At the DFT-r2SCAN level, BaCaGe (Pnma) shows a unit-cell volume of 399.8 Å³, a number of atoms in the cell of 12 and a volume per atom of 33.32 Å³.